DFT results

* Bi$_{5}$Cu$_{2}$O$_{12}$ in C2/m, no. 12: r2SCAN+U electric field gradient (EFG) V$_{zz}$ at copper nuclei -2.30 ×10²¹ V/m², EFG asymmetry (Cu) 0.36, absolute value of the nuclear quadrupole coupling constant of copper 12.2 MHz, highest ν$_{NQR}$(Cu) 6.25 MHz
* Fe$_{6}$Si$_{5}$Ti in Immm, no. 71: r2SCAN electric field gradient (EFG) V$_{zz}$ at titanium nuclei -0.29 ×10²¹ V/m², EFG asymmetry (Ti) 0.37, absolute value of the nuclear quadrupole coupling constant of titanium 1.72 MHz, highest ν$_{NQR}$(Ti) 0.364 MHz
* K$_{2}$NbO$_{4}$Tl in Fmm2, no. 42: r2SCAN electric field gradient (EFG) V$_{zz}$ at potassium nuclei 2.39 ×10²¹ V/m², EFG asymmetry (K) 0.46, absolute value of the nuclear quadrupole coupling constant of potassium 3.49 MHz, highest ν$_{NQR}$(K) 1.81 MHz, electric field gradient (EFG) V$_{zz}$ at thallium nuclei -10.3 ×10²¹ V/m², EFG asymmetry (Tl) 0.48
* Fe$_{5}$V$_{3}$ in Im-3m, no. 229: r2SCAN electric field gradient (EFG) V$_{zz}$ at vanadium nuclei -0.14 ×10²¹ V/m², EFG asymmetry (V) 0.00, absolute value of the nuclear quadrupole coupling constant of vanadium 0.174 MHz, highest ν$_{NQR}$(V) 0.037 MHz
* C$_{4}$N$_{6}$Zn in Pnma, no. 62: r2SCAN+rVV10 electric field gradient (EFG) V$_{zz}$ at zinc nuclei -0.81 ×10²¹ V/m², EFG asymmetry (Zn) 0.38, absolute value of the nuclear quadrupole coupling constant of zinc 2.39 MHz, highest ν$_{NQR}$(Zn) 0.698 MHz
* CoRh$_{4}$TiZn$_{2}$ in P4/mmm, no. 123: r2SCAN electric field gradient (EFG) V$_{zz}$ at titanium nuclei -0.13 ×10²¹ V/m², EFG asymmetry (Ti) 0.00, absolute value of the nuclear quadrupole coupling constant of titanium 0.756 MHz, highest ν$_{NQR}$(Ti) 0.162 MHz, electric field gradient (EFG) V$_{zz}$ at cobalt nuclei 3.18 ×10²¹ V/m², EFG asymmetry (Co) 0.00
* AsCoRh in P4/nmm, no. 129: r2SCAN electric field gradient (EFG) V$_{zz}$ at arsenic nuclei -5.21 ×10²¹ V/m², EFG asymmetry (As) 0.07, absolute value of the nuclear quadrupole coupling constant of arsenic 39.2 MHz, highest ν$_{NQR}$(As) 19.6 MHz
* Fr2SbF8 in C2/m: r2SCAN electric field gradient (EFG) V$_{zz}$ at francium nuclei -18.6 ×10²¹ V/m², EFG asymmetry (Fr) 0.40, electric field gradient (EFG) V$_{zz}$ at antimony nuclei -3.14 ×10²¹ V/m², EFG asymmetry (Sb) 0.26, absolute value of the nuclear quadrupole coupling constant of antimony 41.2 MHz, highest ν$_{NQR}$(Sb) 12.2 MHz
* AlAmO$_{5}$Ra$_{2}$ in P2$_{1}$, no. 4: r2SCAN electric field gradient (EFG) V$_{zz}$ at aluminum nuclei -1.30 ×10²¹ V/m², EFG asymmetry (Al) 0.45, absolute value of the nuclear quadrupole coupling constant of aluminum 4.60 MHz, highest ν$_{NQR}$(Al) 1.33 MHz
* BaMgO$_{5}$Y$_{2}$ in Immm, no. 71: r2SCAN electric field gradient (EFG) V$_{zz}$ at magnesium nuclei -4.59 ×10²¹ V/m², EFG asymmetry (Mg) 0.24, absolute value of the nuclear quadrupole coupling constant of magnesium 22.1 MHz, highest ν$_{NQR}$(Mg) 6.55 MHz
* Rb2AgNbSe4 in Fddd: r2SCAN+rVV10 electric field gradient (EFG) V$_{zz}$ at rubidium nuclei 1.33 ×10²¹ V/m², EFG asymmetry (Rb) 0.09, absolute value of the nuclear quadrupole coupling constant of rubidium 4.29 MHz, highest ν$_{NQR}$(Rb) 2.15 MHz, electric field gradient (EFG) V$_{zz}$ at silver nuclei -4.50 ×10²¹ V/m², EFG asymmetry (Ag) 0.21
* CoMn$_{3}$Sc$_{2}$ in Cmcm, no. 63: r2SCAN electric field gradient (EFG) V$_{zz}$ at scandium nuclei 1.17 ×10²¹ V/m², EFG asymmetry (Sc) 0.65, absolute value of the nuclear quadrupole coupling constant of scandium 6.23 MHz, highest ν$_{NQR}$(Sc) 1.27 MHz, electric field gradient (EFG) V$_{zz}$ at cobalt nuclei -2.88 ×10²¹ V/m², EFG asymmetry (Co) 0.94
* La$_{4}$Sc$_{3}$Se$_{8}$Y in R-3m, no. 166: r2SCAN electric field gradient (EFG) V$_{zz}$ at yttrium nuclei 0.45 ×10²¹ V/m², EFG asymmetry (Y) 0.00, electric field gradient (EFG) V$_{zz}$ at scandium nuclei -0.15 ×10²¹ V/m², EFG asymmetry (Sc) 0.09, absolute value of the nuclear quadrupole coupling constant of scandium 0.814 MHz, highest ν$_{NQR}$(Sc) 0.174 MHz
* MgNi$_{4}$O$_{9}$ in P2/c, no. 13: r2SCAN+U electric field gradient (EFG) V$_{zz}$ at magnesium nuclei -1.40 ×10²¹ V/m², EFG asymmetry (Mg) 0.52, absolute value of the nuclear quadrupole coupling constant of magnesium 6.76 MHz, highest ν$_{NQR}$(Mg) 1.93 MHz
* Cu$_{2}$La$_{8}$Pt in C2/m, no. 12: r2SCAN electric field gradient (EFG) V$_{zz}$ at copper nuclei -2.70 ×10²¹ V/m², EFG asymmetry (Cu) 0.63, absolute value of the nuclear quadrupole coupling constant of copper 14.4 MHz, highest ν$_{NQR}$(Cu) 7.65 MHz
* Hf$_{6}$NSc in C2/c, no. 15: r2SCAN electric field gradient (EFG) V$_{zz}$ at scandium nuclei 1.75 ×10²¹ V/m², EFG asymmetry (Sc) 0.19, absolute value of the nuclear quadrupole coupling constant of scandium 9.33 MHz, highest ν$_{NQR}$(Sc) 1.99 MHz, electric field gradient (EFG) V$_{zz}$ at nitrogen nuclei -0.45 ×10²¹ V/m², EFG asymmetry (N) 0.20
* Ge$_{2}$IrLaRh in I-4m2, no. 119: r2SCAN electric field gradient (EFG) V$_{zz}$ at lanthanum nuclei -6.93 ×10²¹ V/m², EFG asymmetry (La) 0.00, absolute value of the nuclear quadrupole coupling constant of lanthanum 34.5 MHz, highest ν$_{NQR}$(La) 7.40 MHz, electric field gradient (EFG) V$_{zz}$ at rhodium nuclei -3.94 ×10²¹ V/m², EFG asymmetry (Rh) 0.00
* BaAg2SiS4 in I222: r2SCAN electric field gradient (EFG) V$_{zz}$ at silver nuclei -12.6 ×10²¹ V/m², EFG asymmetry (Ag) 0.72, electric field gradient (EFG) V$_{zz}$ at barium nuclei -3.51 ×10²¹ V/m², EFG asymmetry (Ba) 0.46, absolute value of the nuclear quadrupole coupling constant of barium 20.0 MHz, highest ν$_{NQR}$(Ba) 10.4 MHz
* CuMg$_{3}$Rh$_{3}$Zn$_{2}$ in P-62m, no. 189: r2SCAN electric field gradient (EFG) V$_{zz}$ at magnesium nuclei 0.60 ×10²¹ V/m², EFG asymmetry (Mg) 0.88, absolute value of the nuclear quadrupole coupling constant of magnesium 2.88 MHz, highest ν$_{NQR}$(Mg) 0.776 MHz, electric field gradient (EFG) V$_{zz}$ at rhodium nuclei -10.2 ×10²¹ V/m², EFG asymmetry (Rh) 0.03
* Ba2Ir2Ga in C2/c: r2SCAN electric field gradient (EFG) V$_{zz}$ at barium nuclei -17.7 ×10²¹ V/m², EFG asymmetry (Ba) 0.98, absolute value of the nuclear quadrupole coupling constant of barium 101 MHz, highest ν$_{NQR}$(Ba) 58.0 MHz, electric field gradient (EFG) V$_{zz}$ at gallium nuclei -8.37 ×10²¹ V/m², EFG asymmetry (Ga) 0.71
* Ag$_{2}$MgPt in P4/mmm, no. 123: r2SCAN electric field gradient (EFG) V$_{zz}$ at magnesium nuclei 1.19 ×10²¹ V/m², EFG asymmetry (Mg) 0.00, absolute value of the nuclear quadrupole coupling constant of magnesium 5.73 MHz, highest ν$_{NQR}$(Mg) 1.72 MHz, electric field gradient (EFG) V$_{zz}$ at silver nuclei 8.28 ×10²¹ V/m², EFG asymmetry (Ag) 0.56
* Ag$_{3}$Pd$_{4}$Sn in I4/mmm, no. 139: r2SCAN electric field gradient (EFG) V$_{zz}$ at palladium nuclei 4.17 ×10²¹ V/m², EFG asymmetry (Pd) 0.48, absolute value of the nuclear quadrupole coupling constant of palladium 66.5 MHz, highest ν$_{NQR}$(Pd) 19.2 MHz, electric field gradient (EFG) V$_{zz}$ at tin nuclei 2.91 ×10²¹ V/m², EFG asymmetry (Sn) 0.00
* C15 Al$_{2}$Sc: r2SCAN electric field gradient (EFG) V$_{zz}$ at scandium nuclei 0.00 ×10²¹ V/m², electric field gradient (EFG) V$_{zz}$ at aluminum nuclei 0.55 ×10²¹ V/m², EFG asymmetry (Al) 0.00, absolute value of the nuclear quadrupole coupling constant of aluminum 1.96 MHz, highest ν$_{NQR}$(Al) 0.588 MHz
* AcO$_{6}$RuSr$_{2}$ in P2$_{1}$/c, no. 14: r2SCAN electric field gradient (EFG) V$_{zz}$ at strontium nuclei -5.71 ×10²¹ V/m², EFG asymmetry (Sr) 0.50, absolute value of the nuclear quadrupole coupling constant of strontium 42.1 MHz, highest ν$_{NQR}$(Sr) 6.87 MHz, electric field gradient (EFG) V$_{zz}$ at actinium nuclei 12.1 ×10²¹ V/m², EFG asymmetry (Ac) 0.66